Simulation summary

- HfTi2B6 (space group R-3m): r2SCAN+rVV10 total spin moment 0.00 μB per formula unit
- ScIrCoSi (space group F-43m): DFT (r2SCAN) (remark: another spin order may be lower) total spin moment 1.00 μB per formula unit
- Bi2IrO5 (space group Pm): r2SCAN+rVV10 total spin moment 0.00 μB per formula unit
- Ta3W2Ni4 (space group I4/mmm): DFT (r2SCAN) total spin moment 0.00 μB per formula unit
- FeCo4Ge3 (space group P4/mmm): hybrid DFT (HSE06) (remark: another spin order may be lower) total spin moment 8.34 μB per formula unit
- ThV(BO3)2 (space group R-3): r2SCAN+U total spin moment 0.00 μB per formula unit
- Ag6Zn7 (space group I4/mmm): DFT (r2SCAN) total spin moment 0.00 μB per formula unit
- IrNiCu (space group P3m1): optB88-vdW (remark: another spin order may be lower) total spin moment 0.64 μB per formula unit
- MgThN2 (space group I41/amd): DFT (r2SCAN) total spin moment 0.00 μB per formula unit
- magnesium metaborate (space group I-4): DFT (r2SCAN) total spin moment 0.00 μB per formula unit
- WSi (space group P-6m2): DFT (r2SCAN) total spin moment 0.00 μB per formula unit
- PdPtAs (space group P-62m): DFT (r2SCAN) total spin moment 0.00 μB per formula unit
- Fe2Co3Ni3 (space group P-4m2): RPBE (remark: another spin order may be lower) total spin moment 12.19 μB per formula unit
- BiAcTe (space group I4/mmm): DFT-PBE total spin moment 0.00 μB per formula unit
- Cr2FeIr9 (space group P-3m1): DFT (LDA) (remark: another spin order may be lower) total spin moment 4.00 μB per formula unit
- Zn(IO3)2·2H2O (space group P-1): r2SCAN+rVV10 total spin moment 0.00 μB per formula unit
- Mn2Ni9Pd (space group P4/mmm): DFT (r2SCAN) total spin moment 13.96 μB per formula unit
- CdI2-type vanadous chloride: r2SCAN+rVV10 total spin moment 0.00 μB per formula unit
- Co12Ni17 (space group I-43m): DFT (r2SCAN) total spin moment 34.21 μB per formula unit
- Li3TbBi2 (space group P-3m1): vdW-DF2 (remark: other calculations of this phase find no net moment) total spin moment 5.78 μB per formula unit
- In2ClF (space group P21/m): r2SCAN+rVV10 total spin moment 0.00 μB per formula unit
- Mg2CoBr6 (space group P-31m): r2SCAN+rVV10 (remark: other calculations of this phase find no net moment) total spin moment 3.00 μB per formula unit
- Li4TiF7 (space group Imm2): r2SCAN+U total spin moment 1.00 μB per formula unit
- Tb3GaTe2 (space group Immm): r2SCAN+rVV10 (remark: 4f moments left out) total spin moment 0.00 μB per formula unit